Computed values

crystal; space group; method; result
Co₂HfSnO₆; No. 73; r2SCAN+U+rVV10; "largest atomic moment 2.62 μB; lead of parallel spins over the best other order -13 meV per magnetic atom"
Gd₃BiO₇; No. 2; HSE06 hybrid DFT; "calculated least direct gap 2.96 eV; calculated band gap with spin-orbit coupling 2.89 eV"